Crystal	Space group	Case	Method	Result
CdGaF₅·7H₂O	#2	-	r2SCAN + spin-orbit coupling	valence spin splitting 0.00 meV; valence spin splitting coefficient α 0.00 eV Å; conduction spin splitting 0.00 meV; conduction spin splitting coefficient α 0.00 eV Å
RbVF₄·2H₂O	#15	-	r2SCAN+U	energy above hull 0.0 meV/atom; density 2.93 g/cm³
Ca₂NI	#194	+2% biaxial strain in the (10-10) plane	CHGNet 0.3.0 (machine-learned potential)	energy relative to the unstrained cell 4.664 meV/atom; mean in-plane stress, positive in tension 1.625 GPa
VCl₃	-	sheet	LDA+U	ionization energy 7.22 eV